Computed values

According to r2SCAN+rVV10 with HSE06 band edges, R-3c Ti2O3(0001) on R-3m KNdTe2(10-14) (remark: this method failed a lab check: a barrier's change between two metals on one substrate; 4f levels left out) has an electron barrier height of 0.15 eV and a hole barrier height of 1.44 eV.
At the r²SCAN level, Mg3Ba on amorphous HfO2 (remark: a learned potential made the glass) shows a work function Φ of the detached electrode of 2.49 eV.
According to PBEsol+DMFT at 600 K with a fixed double counting, paramagnetic, Ti2MnCu (space group #225) (double counting: fixed, bands: pbesol, kelvin: 600) has a gap in the paramagnetic DMFT spectral function of 0.0 eV, a mass renormalisation factor within DMFT of 1.17, a DMFT electronic specific heat coefficient per formula unit of 10.7 mJ/(mol K²), a largest long-time local moment (z component, paramagnetic DMFT) of 0.17 Bohr magnetons and a maximum DMFT instantaneous local moment √⟨m_z²⟩ of 1.86 Bohr magnetons.
According to Boltzmann equation in r2SCAN, ZnPt4S5 (space group #119) (temperature: 300) has an isotropic average of the lattice thermal conductivity at 300 K at the r2SCAN level of 37.0 W/(m·K), a lattice thermal conductivity along the least conductive direction at 300 K (BTE, r2SCAN) of 19.57 W/(m·K), a ratio of largest to smallest principal lattice thermal conductivity at 300 K from the phonon Boltzmann equation at the r²SCAN level of 2.34, an average frequency-normalised phonon linewidth at 300 K (Boltzmann transport, r2SCAN) of 0.30 % and a proportion of κ_L due to wave-like phonon tunnelling at 300 K (Boltzmann equation, r2SCAN) of 0.00 %.
At the r²SCAN level, the (011) surface of La3Pt4Ga4 (space group Immm) (ending in LaGa over Pt) shows a mean in-plane tensile surface stress of 1.5 N/m.
According to r²SCAN, Ca2Au4GaAl3 (space group #115) has a position of the reflectivity dip of 600 nm and a dip reflectance of 67 %.
At the r²SCAN level, BeP2 (space group C2/c) (remark: without LO-TO splitting) shows a highest phonon wavenumber at q = 0 (without LO–TO splitting) of 665 cm-1.
At the GGA-PBEsol level, KRbGd2Se2S2 (space group Pm) (2 + 2 superlattice) shows a volumetric mass density of 4.905 g/cm³, a ⟨d_NN⟩ of 2.916 Å, a cell parameter a of 7.949 Å, a lattice parameter b of 4.130 Å, a c of 14.11 Å and a conventional unit-cell parameter β of 104.9 °.
At the r2SCAN + SOC level, holes in LaMgGa (space group P-62m) (remark: The undoped crystal's own electrons and holes change the coefficient by 10 μV/K or more up to 10²⁰ per cm³ at 300 K, up to 10²¹ at 600 K and up to 10²¹ at 900 K, and the second set's often at heavier doping and lower temperature too. Those values, of which some even have their sign reversed, hang on the overlap, and on giving electrons and holes the same relaxation time. r2SCAN can close a real gap. HSE06 gives these bands no gap) shows a thermopower at 900 K for a doping level of 1e+18 cm⁻³ of -9 uV/K, a thermopower at 900 K for a doping level of 1e+19 cm⁻³ of -9 uV/K, a thermopower at 900 K for a doping level of 1e+20 cm⁻³ of -1 uV/K and a thermopower at 900 K for a doping level of 1e+21 cm⁻³ of 54 uV/K.
At the r²SCAN level, BaPdAl3 (space group #63) shows a reflectance at 450 nm of 43 %, a reflectance at 550 nm of 53 %, a reflectance at 633 nm of 57 % and a reflectance at 650 nm of 58 %.
At the r²SCAN level, Y6AgGa2 (space group #71) shows an elastic stiffness constant C11 of 98.2 GPa, an elastic stiffness constant C12 of 37.8 GPa, an elastic stiffness constant C13 of 28.8 GPa, an elastic stiffness constant C22 of 96.2 GPa, an elastic stiffness constant C23 of 34.4 GPa and an elastic stiffness constant C33 of 106 GPa.
At the optB88-vdW level, CaHfN2 (space group #129) shows a hole effective mass (harmonic mean over directions) of 0.626 mₑ, a G_H of 45.10 GPa, a Young's modulus (Voigt–Reuss–Hill average) of 120.5 GPa, an elastic modulus C11 of 155.2 GPa and an elastic modulus C12 of 123.3 GPa.